DFT results

harmonic phonons (r2SCAN, with PBEsol+U's Born charges) gives Ir₄PbBa₃K₈O₁₆ (Fmm2, #42) an ω_upper/ω_lower of the lowest phonon gap (r2SCAN, 1 if none) of 1.03, an E_ZPE (r2SCAN) of 46.4 meV per atom, a vibrational entropy S_vib at 298 K (r2SCAN) of 979 J/(mol K) and a lattice specific heat at 298 K in the harmonic approximation (r2SCAN) of 682 J/(mol K).

r2SCAN+U predicts that TiCoF₆ (R-3, #148) has a vibrational entropy S_vib at T = 50 K of 13.6 J/(mol K), a vibrational entropy S_vib at T = 100 K of 50.4 J/(mol K), a vibrational entropy S_vib at T = 200 K of 126.4 J/(mol K), a vibrational entropy S_vib at T = 298 K of 186.4 J/(mol K), a vibrational entropy S_vib at T = 600 K of 311.2 J/(mol K) and a vibrational entropy S_vib at T = 1000 K of 409.6 J/(mol K).

r2SCAN meta-GGA predicts that AgCuPS4 (I-4) has an isochoric heat capacity CV at T = 50 K of 51.1 J/(mol K), an isochoric heat capacity CV at T = 100 K of 92.4 J/(mol K), an isochoric heat capacity CV at T = 200 K of 135.8 J/(mol K), an isochoric heat capacity CV at T = 298 K of 153.3 J/(mol K), an isochoric heat capacity CV at T = 600 K of 168.7 J/(mol K) and an isochoric heat capacity CV at T = 1000 K of 172.2 J/(mol K).

r2SCAN meta-GGA gives Pd₁₅MnHf₄ (P4/mmm, #123) a formation energy relative to the convex hull of 0.0 meV per atom, a cohesive energy of 5.30 eV/atom, a Fermi-level density of states of 0.16 per eV per atom, a bare electronic specific heat coefficient γ of 7.4 mJ/(mol K²), a calculated density of 12.57 g cm⁻³ and a spin-orbit-corrected formation energy per atom of -0.793 eV/atom.

PBEsol+DMFT predicts that Cu₂Br₃Cl (Pm, #6) (at the lattice parameters of Ag₂Br₃Cl) (remark: doubtful: the run may have ended in a false, metastable or unconverged electronic or spin state) has an electronic specific heat coefficient Cel/T of 13.290 mJ/(mol K²).

r2SCAN meta-GGA gives Mg4B6O12S (I-43m) a vibrational entropy S_vib at T = 50 K of 7 J/(mol K), a vibrational entropy S_vib at T = 100 K of 41 J/(mol K), a vibrational entropy S_vib at T = 200 K of 145 J/(mol K), a vibrational entropy S_vib at T = 298 K of 251 J/(mol K), a vibrational entropy S_vib at T = 600 K of 531 J/(mol K) and a vibrational entropy S_vib at T = 1000 K of 789 J/(mol K).

r2SCAN meta-GGA predicts that Ga₂Cu₄MnTi (P4/mmm, #123) has a formation energy relative to the convex hull of 43 meV per atom, a cohesive energy of 3.84 eV/atom, a Fermi-level density of states of 0.35 per eV per atom, a bare electronic specific heat coefficient γ of 6.56 mJ/(mol K²) and a calculated density of 7.84 g cm⁻³.

PBEsol+DMFT predicts that Nb₃Ta₂TiN₆ (P3m1, #156) has an electronic specific heat coefficient Cel/T of 7.69 mJ/(mol K²).

r2SCAN meta-GGA gives Cd₂GeSiP₄ (I-4, #82) an isochoric heat capacity CV at T = 50 K of 47.2 J/(mol K), an isochoric heat capacity CV at T = 100 K of 92.8 J/(mol K), an isochoric heat capacity CV at T = 200 K of 150.4 J/(mol K), an isochoric heat capacity CV at T = 298 K of 173.6 J/(mol K), an isochoric heat capacity CV at T = 600 K of 192.8 J/(mol K) and an isochoric heat capacity CV at T = 1000 K of 196.8 J/(mol K).

r2SCAN meta-GGA predicts that TlSr₂Si₂ (Cmmm, #65) has a formation energy relative to the convex hull of 15 meV per atom, a cohesive energy of 3.47 eV/atom, a Fermi-level density of states of 0.40 per eV per atom, a bare electronic specific heat coefficient γ of 4.70 mJ/(mol K²), a calculated density of 5.16 g cm⁻³ and a spin-orbit-corrected formation energy per atom of -0.477 eV/atom.

PBEsol+DMFT predicts that FeNb₃ (P4/mmm, #123) has an electronic specific heat coefficient Cel/T of 12.324 mJ/(mol K²).

r2SCAN meta-GGA gives AlIr₄Sr₂Ge₃ (P-4m2, #115) a formation energy relative to the convex hull of 57 meV per atom, a cohesive energy of 5.45 eV/atom, a Fermi-level density of states of 0.38 per eV per atom, a bare electronic specific heat coefficient γ of 9.1 mJ/(mol K²), a calculated density of 10.54 g cm⁻³ and a spin-orbit-corrected formation energy per atom of -0.697 eV/atom.